{"compound": "BaW4Al2B4", "space_group": "I-42m, no. 121", "method": "DFT-r2SCAN", "volume of the conventional unit cell (44 atoms) [Å³]": 753.3}
{"compound": "PbSn4S5", "space_group": "R-3m, no. 166", "method": "PET-MAD-S 1.6 (machine-learned potential)", "volume of the conventional unit cell (hexagonal axes) [Å³]": 755.0, "number of formula units Z": 3}
{"compound": "Bi2FeTa3O12", "space_group": "Pc", "method": "r²SCAN+U", "volume of the conventional unit cell [Å³]": 456.5, "number of formula units Z": 2}
{"compound": "CsRbHg2Bi2", "space_group": "P4mm, no. 99", "method": "DFT-HSE06", "volume of the conventional unit cell [Å³]": 233.7, "number of formula units Z": 1}
{"compound": "Pb2ThO4", "space_group": "I4/mmm, no. 139", "method": "r²SCAN+rVV10", "volume of the conventional unit cell [Å³]": 245.7, "number of formula units Z": 2}
{"compound": "V2Ag2C", "space_group": "R-3m, no. 166", "method": "PET-OMat-S (machine-learned potential)", "volume of the conventional unit cell (hexagonal axes) [Å³]": 207.3, "number of atoms in the cell": 15}
{"compound": "Ag3NbTe4", "space_group": "P-43m, no. 215", "method": "r²SCANh", "volume of the conventional unit cell (Z = 1) [Å³]": 266.8, "volume per atom [Å³]": 33.35}
{"compound": "La2Ni2SnSiP2", "space_group": "P4mm, no. 99", "method": "DFT-r2SCAN", "volume of the conventional unit cell [Å³]": 167.2, "number of formula units Z": 1, "volume per atom [Å³]": 20.89}
{"compound": "Ni2GeRe2TeO14", "space_group": "P-31c, no. 163", "method": "r²SCAN+U+rVV10", "volume of the conventional unit cell (40 atoms) [Å³]": 502.8}
{"compound": "InGaS2Se", "space_group": "Cm, no. 8", "method": "DFT (LDA)", "volume of the conventional unit cell [Å³]": 233.9, "number of formula units Z": 2}
{"compound": "TiNbSi3C5", "space_group": "P3m1, no. 156", "method": "DFT-PBEsol", "volume of the conventional unit cell (Z = 1) [Å³]": 115.8, "volume per atom [Å³]": 11.58}
{"compound": "Sr2BaPBi", "space_group": "P4/mmm, no. 123", "method": "DFT-r2SCAN", "volume of the conventional unit cell (5 atoms) [Å³]": 203.4}